Simulation summary

RuOsAl6 in Cmmm, #65
functional: HSE06
energy of formation: -0.60 eV/atom

Ga2SbAs in Imm2
functional: PBEsol+D3
remark: doubtful: it includes the strain energy of another functional's geometry
energy of formation: -0.10 eV/atom

Sr4CoAg3 in R-3m, #166
functional: r2SCAN+rVV10
remark: not the ground state
energy of formation: 0.00 eV/atom

Sn2SSe in I41/amd, #141
functional: optB88-vdW
energy of formation: -0.52 eV/atom

Cs4PuCl7 in C2/m
functional: r2SCAN+rVV10
energy of formation: -2.34 eV/atom

Zr2Fe2Ir2GaAl in P-4m2, #115
functional: r2SCAN
energy of formation: -0.59 eV/atom

RbCuAuSe2 in Cmme, #67
functional: r2SCAN+rVV10
energy of formation: -0.54 eV/atom

Sc3Ag2Zn9 in Immm, #71
functional: r2SCAN
energy of formation: -0.27 eV/atom

HfLi2Au2Hg in Cm, #8
functional: HSE06
energy of formation: -0.32 eV/atom

RbAuTe2 in P4/mbm, #127
functional: r2SCAN+rVV10
energy of formation: -0.60 eV/atom

LaScGeO5 in C2/c
functional: r2SCAN
energy of formation: -3.13 eV/atom

La4YSb5 in I4/m, #87
functional: r2SCAN+rVV10
energy of formation: -1.48 eV/atom